First-principles data

Compound & Space group & Functional & Result \\
\hline
CsInSnTe4 & I-4 & r2SCAN & unit cell volume (14 atoms) 619.4 Å³ \\
Ba1 F6 Ni1 & No. 166 & MS-B86bl & unit cell volume (hexagonal axes, 24 atoms) 349.5 Å³ \\
As2 Mg1 Si1 & No. 115 & r2SCAN & unit cell volume 93.20 Å³; number of atoms in the cell 4 \\
Al1 Ge1 & No. 2 & r2SCAN & unit cell volume (4 atoms) 84.68 Å³ \\
CdCl2-type CoCl2 & - & PBEsol & unit cell volume (hexagonal axes, 9 atoms) 184.9 Å³; volume per atom 20.54 Å³ \\
Ni2GeSi & Pmc21 & PBEsol & unit cell volume 99.84 Å³; number of atoms in the cell 8 \\
Ir3 Si2 Sr3 & No. 62 & r2SCAN & unit cell volume 700.8 Å³; number of atoms in the cell 32 \\
Pt1 Si1 Ta1 & No. 216 & PBEsol & unit cell volume (12 atoms) 210.3 Å³ \\